## CuO (P6_3mc, hexagonal)
vdW-DF-C09 results
volume of the conventional unit cell (4 atoms): 44.40 Å³
volume per atom: 11.10 Å³

## CdZn (Fd-3m, cubic)
PBE results
volume of the unit cell: 315.4 Å³
number of formula units Z: 8

## CsLiO4Te (I-4, tetragonal)
LDA results
cell volume: 265.7 Å³
number of formula units Z: 2

## BeCu (P6_3/mmc, hexagonal)
r2SCAN results
conventional cell volume: 115.4 Å³
number of formula units Z: 6

## AlAsClCu (R3m, rhombohedral)
PBE+D3(BJ) results
conventional cell volume (hexagonal axes): 207.5 Å³
number of formula units Z: 3

## hexagonal Cl3La
CHGNet 0.3.0 (machine-learned potential) results
unit cell volume: 220.2 Å³
number of atoms in the cell: 8
volume per atom: 27.53 Å³

## CdHgS2 (P3m1)
SevenNet-0 (machine-learned potential) results
volume of the unit cell: 107.0 Å³
number of atoms in the cell: 4

## InNaO2 (R3m, rhombohedral)
r2SCAN results
volume of the conventional unit cell (hexagonal axes, 12 atoms): 152.3 Å³
volume per atom: 12.69 Å³

## Mo2N3Zr (P6_3/mmc, hexagonal)
PET-MAD-S 1.6 (machine-learned potential) results
volume of the conventional unit cell: 127.3 Å³
number of atoms in the cell: 12

## Pt2SSe7Ti2 (P3m1, trigonal)
PBE+D3(BJ) results
unit cell volume: 244.6 Å³
number of formula units Z: 1

## Cs3NaTe6Th2 (C2/m, monoclinic)
r2SCAN+rVV10 results
volume of the conventional unit cell (24 atoms): 1002 Å³

## Ge3Pt8Si5 (Pm, monoclinic)
PBE results
unit-cell volume (16 atoms): 255.4 Å³

## Cu3Ir (R-3m, rhombohedral)
MACE-MPA-0 (machine-learned potential) results
volume of the unit cell (hexagonal axes): 154.2 Å³
number of atoms in the cell: 12

## FNTi (P4/nmm, tetragonal)
HSE06 results
unit cell volume (Z = 2): 73.74 Å³

## In (I4/mmm, tetragonal)
RPBE results
volume of the unit cell (2 atoms): 57.58 Å³

## Ca3GeF2 (Cmcm)
PBEsol results
volume of the unit cell (24 atoms): 505.7 Å³

## AlPd2 (I4/mcm, tetragonal)
MACE-MPA-0 (machine-learned potential) results
volume of the conventional unit cell (Z = 4): 184.3 Å³

## Ag6LuNaO8 (Pm-3, cubic)
r2SCAN results
cell volume (16 atoms): 213.0 Å³
volume per atom: 13.31 Å³

## BiIrO6Pb2 (R-3, rhombohedral)
HSE06 results
conventional cell volume (hexagonal axes): 431.4 Å³
number of atoms in the cell: 30

## La3MgN (Pm-3m, cubic)
MACE-MPA-0 (machine-learned potential) results
cell volume V (5 atoms): 137.9 Å³

## CdAsI (Cmcm)
rev-vdW-DF2 results
unit cell volume: 409.0 Å³
number of formula units Z: 4
volume per atom: 34.08 Å³

## As2Ni4Yb (P4_2/mnm, tetragonal)
r2SCAN results
volume of the conventional unit cell (14 atoms): 192.3 Å³
volume per atom: 13.74 Å³

## AlF7Na2Zn weberite
r2SCAN results
cell volume V (Z = 4): 522.7 Å³
volume per atom: 11.88 Å³

## F6HfMn (R-3, rhombohedral)
r2SCAN results
cell volume (hexagonal axes): 385.0 Å³
number of atoms in the cell: 24
volume per atom: 16.04 Å³